* AlGeTe [No. 166]: r2SCAN+D4 E$_{f}$ -0.33 eV atom⁻¹
* cesium copper selenide (CsCuSe) [No. 194]: RPA@r2SCAN (remark: doubtful: it includes the strain energy of another functional's geometry) E$_{f}$ -0.86 eV atom⁻¹
* yttrium titanium nitride (Y$_{2}$Ti$_{3}$N$_{6}$) [No. 12]: DFT (r2SCAN) E$_{f}$ -1.71 eV atom⁻¹
* ordered CsK$_{0.5}$Rb$_{0.5}$Te [No. 115]: PBEsol+D3(BJ) E$_{f}$ -0.99 eV atom⁻¹